DFT results

Stillinger-Weber (force field) predicts that Cd3Hg2S4Te in Imm2 has a unit cell volume of 530.1 Å³, a number of formula units Z of 2 and a volume per atom of 26.51 Å³. rVV10 gives C10H10I4N2Pt in C2/m a unit cell volume of 783.2 Å³, a number of atoms in the cell of 54 and a volume per atom of 14.50 Å³. DFT (r2SCAN) gives zirconium(III) nitride in P63/mmc a unit cell volume (4 atoms) of 48.27 Å³. DFT (r2SCAN) gives rubidium manganese sulfide (Rb2Mn3S4) in Cm a unit cell volume of 436.3 Å³ and a number of atoms in the cell of 18.